formula & symmetry & method & volume of the conventional unit cell (hexagonal axes, 27 atoms) [Å³] & volume per atom [Å³] \\
\hline
KRb3SeS4 & No. 160 & PBE & 928.7 & 34.40 \\